Simulation summary

According to r²SCAN, tetragonal SrY<sub>3</sub>Ag<sub>4</sub> (P4/mmm) has a states at the Fermi level of 0.66 per eV per atom.